Computed values

| compound | space group | theory | result |
|---|---|---|---|
| rock-salt HfC | Fm-3m | PBE | conventional cell volume (Z = 4) 101.1 Å³ |
| rubidium zinc hydride Rb2ZnH4 | Pnma | r2SCAN | cell volume V 515.8 Å³; number of atoms in the cell 28 |
| Ti2WGe2Si4 | C222 | LDA | volume of the unit cell 250.2 Å³; number of atoms in the cell 18 |
| intermetallic Ta5Co | Cmmm | r2SCAN | cell volume V (Z = 2) 202.0 Å³ |
| CdZn3S2Se2 | P3m1 | r2SCAN | unit cell volume 180.0 Å³; number of atoms in the cell 8; volume per atom 22.50 Å³ |
| Cu2MgGeS2Te2 | C2 | PBEsol | cell volume (Z = 2) 368.6 Å³ |
| copper titanium oxide Cu2TiO4 | Fd-3m | PBEsol | unit cell volume 581.3 Å³; number of atoms in the cell 56; volume per atom 10.38 Å³ |
| yttrium indate | Cm | PBEsol | unit cell volume (30 atoms) 388.3 Å³; volume per atom 12.94 Å³ |
| BaNi3Ir2O12 | P-3 | r2SCAN | unit cell volume (Z = 1) 212.6 Å³; volume per atom 11.81 Å³ |
| Hf3Ni2IrCu3Al3 | Imm2 | r2SCAN | cell volume V (Z = 2) 348.8 Å³ |
| strontium chromium tin arsenide SrCrSnAs2 | C2/m | r2SCAN | cell volume (Z = 12) 1525 Å³; volume per atom 25.42 Å³ |
| Zn4SSeTe2 | C2/m | PET-OMat-S (machine-learned potential) | volume of the unit cell 338.2 Å³; number of formula units Z 2; volume per atom 21.14 Å³ |
| intermetallic Nb5Cr | Cmmm | optB86b-vdW | unit cell volume 203.3 Å³; number of formula units Z 2 |
| Hf3Si3N8 | P-6 | PET-OMat-S (machine-learned potential) | conventional cell volume (14 atoms) 191.4 Å³ |
| Hf3TiV6Mo4 | Cm | PET-MAD-S 1.6 (machine-learned potential) | cell volume 447.0 Å³; number of formula units Z 2 |
| zinc hafnium nitride ZnHf2N3 | R3m | PBEsol | unit cell volume (hexagonal axes, 18 atoms) 211.3 Å³; volume per atom 11.74 Å³ |